First-principles data

r2SCAN meta-GGA run on cubic NaBaPtSb in F-43m finished: cell volume V = 394.2 Å³, number of atoms in the cell = 16, volume per atom = 24.64 Å³
PBE+U run on monoclinic Sr4VFe8O17 in C2 finished: cell volume V = 782.4 Å³, number of formula units Z = 2
DFT (PBE) run on MgCdZnO3 in P3m1 finished: unit-cell volume = 82.29 Å³, number of formula units Z = 1
r2SCAN meta-GGA run on Ca10O(PO4)6 in P-6 finished: unit cell volume = 530.5 Å³, number of atoms in the cell = 41, volume per atom = 12.94 Å³
r2SCAN meta-GGA run on orthorhombic Ti4Mn2Rh4Au2AlGa3 in Fmm2 finished: unit cell volume (64 atoms) = 907.2 Å³, volume per atom = 14.18 Å³
r2SCAN meta-GGA run on Ti3CrC in P21/m finished: volume of the unit cell (Z = 16) = 1122 Å³, volume per atom = 14.02 Å³
HSEsol run on tetragonal Pt5PbP in P4/mmm finished: conventional cell volume = 111.0 Å³, number of formula units Z = 1, volume per atom = 15.86 Å³
r2SCAN meta-GGA run on hexagonal Sc4Be3Si5 in P-6m2 finished: cell volume (Z = 1) = 184.8 Å³, volume per atom = 15.40 Å³
DFT (PBEsol) run on Sc2Zr2Si3GeAs4 in Fmm2 finished: conventional cell volume = 858.7 Å³, number of atoms in the cell = 48
r2SCAN meta-GGA run on orthorhombic Th3NbAlSn4 in Cmcm finished: unit cell volume (36 atoms) = 942.5 Å³
r2SCAN meta-GGA run on Ba2YTiO5(OH) in Cm finished: cell volume V = 301.6 Å³, number of atoms in the cell = 22, volume per atom = 13.71 Å³
optB86b-vdW run on tetragonal TiGeTe in P4/nmm finished: unit cell volume (Z = 2) = 118.8 Å³
r2SCAN meta-GGA run on hexagonal Sc8HfP in P6_3/mmc finished: conventional cell volume (Z = 2) = 479.0 Å³
r2SCAN+rVV10 run on Ga3AlAs4 in Fmm2 finished: unit cell volume = 722.0 Å³, number of formula units Z = 4
PET-OMat-S (machine-learned potential) run on orthorhombic Cu2Ti in Cmcm finished: unit cell volume = 161.1 Å³, number of atoms in the cell = 12, volume per atom = 13.43 Å³
DFT-LDA run on tetragonal PbSiC2 in P-4m2 finished: volume of the conventional unit cell (Z = 1) = 54.56 Å³, volume per atom = 13.64 Å³
HSE06 hybrid DFT run on Ba2FeO3 in Immm finished: unit cell volume (Z = 2) = 209.7 Å³
BLYP run on NiAs-type niobium monosulfide finished: cell volume = 67.15 Å³, number of atoms in the cell = 4, volume per atom = 16.79 Å³
r2SCAN meta-GGA run on monoclinic lithium lead iodide in P2_1/m finished: unit cell volume = 406.8 Å³, number of formula units Z = 2, volume per atom = 40.68 Å³
r2SCAN meta-GGA run on rhombohedral RbHf7N8 in R-3m finished: volume of the unit cell (hexagonal axes, 48 atoms) = 605.8 Å³
r2SCAN meta-GGA run on orthorhombic Ta5Os in Cmmm finished: cell volume V (12 atoms) = 206.8 Å³
r2SCAN meta-GGA run on Ho3InN in Pm-3m finished: cell volume = 107.8 Å³, number of formula units Z = 1
DFT (PBEsol) run on Cd3Pt4Al in I4/mmm finished: volume of the conventional unit cell (Z = 2) = 257.0 Å³
r2SCAN+D3(BJ) run on rhombohedral TiSnTaS6 in R3 finished: unit cell volume (hexagonal axes) = 572.4 Å³, number of atoms in the cell = 27